SevenNet-0 (machine-learned potential) gives Ti3Nb3Ge2Si [P-62m] a cell volume V (9 atoms) of 149.1 Å³.
PBEsol gives CsKTe [P4/nmm, No. 129] a unit cell volume (6 atoms) of 272.2 Å³ and a volume per atom of 45.37 Å³.
PBEsol predicts that Rb₂LiAlF₆ [P3̄m1, No. 164] has a volume of the unit cell of 147.3 Å³ and a number of atoms in the cell of 10.
PET-OMat-S (machine-learned potential) predicts that Mn₂CoPt₂Pd₃ [Amm2, No. 38] has a unit-cell volume of 232.9 Å³ and a number of formula units Z of 2.
SevenNet-0 (machine-learned potential) gives BaSrSc₄O₈ [F4̄3m, No. 216] a volume of the unit cell of 843.2 Å³ and a number of formula units Z of 4.
PBEsol predicts that Ti2GaC [R3m] has a volume of the conventional unit cell (hexagonal axes) of 160.2 Å³, a number of atoms in the cell of 12 and a volume per atom of 13.35 Å³.
rVV10 gives C₁₀H₁₈Br₂N₄S₂Sn [P1̄, No. 2] (remark: doubtful: the cell isn't fully relaxed) a volume of the conventional unit cell (Z = 1) of 416.8 Å³ and a volume per atom of 11.27 Å³.
r2SCAN gives delafossite InCuO2 [R-3m] a cell volume (hexagonal axes, Z = 3) of 165.1 Å³ and a volume per atom of 13.76 Å³.
r2SCAN predicts that K₂TlInAu₄I₈ [P222, No. 16] has a cell volume (16 atoms) of 628.8 Å³.
LDA predicts that YCdInO4 [R3m] has a unit cell volume (hexagonal axes, Z = 3) of 307.0 Å³.
PBEsol gives La₂Lu₃ZrGa₄ [C222, No. 21] a unit-cell volume of 489.9 Å³, a number of formula units Z of 2 and a volume per atom of 24.50 Å³.
r2SCAN gives ZnSnGeO₅ [C2/c, No. 15] a unit cell volume (Z = 4) of 416.7 Å³ and a volume per atom of 13.02 Å³.
r²SCAN+rVV10 predicts that CaLaN [P3m1, No. 156] has a unit cell volume (3 atoms) of 85.44 Å³.
HSEsol gives MgAu₅Sn [P4/mmm, No. 123] a unit cell volume of 132.1 Å³ and a number of atoms in the cell of 7.
PBEsol gives MgZn₃O₄ [I4/mmm, No. 139] a conventional cell volume of 154.6 Å³, a number of atoms in the cell of 16 and a volume per atom of 9.660 Å³.
PBEsol gives BaPt₂Au₃ [P6/mmm, No. 191] a unit cell volume of 122.2 Å³, a number of atoms in the cell of 6 and a volume per atom of 20.36 Å³.
PET-OMat-S+D3(BJ) (machine-learned potential) predicts that BaMgFeH₆ [F4̄3m, No. 216] has a cell volume V (Z = 4) of 377.0 Å³.
r²SCAN+rVV10 predicts that RbK₃Pt₂Te₄ [Cm, No. 8] has a unit cell volume of 665.6 Å³ and a number of formula units Z of 2.
SevenNet-0 (machine-learned potential) gives SrSnH₆ [Fm3̄m, No. 225] a cell volume V of 579.5 Å³, a number of atoms in the cell of 32 and a volume per atom of 18.11 Å³.
PET-MAD-S 1.6+D3(BJ) (machine-learned potential) gives Al₃PAsSb [Imm2, No. 44] a unit cell volume (12 atoms) of 285.2 Å³ and a volume per atom of 23.77 Å³.
PBEsol predicts that Rh2Sn [Pnma] has a cell volume V (Z = 4) of 185.9 Å³ and a volume per atom of 15.49 Å³.
HSE06 gives RbMgP [P4/nmm, No. 129] a unit-cell volume of 160.8 Å³, a number of atoms in the cell of 6 and a volume per atom of 26.80 Å³.
r²SCAN+rVV10 gives Ba₆SrCa₂Zn₃ [Cmm2, No. 35] a volume of the unit cell (Z = 2) of 1031 Å³.
r²SCANh predicts that Ba2LaBiO6 [C2/m] has a volume of the unit cell (Z = 2) of 338.0 Å³.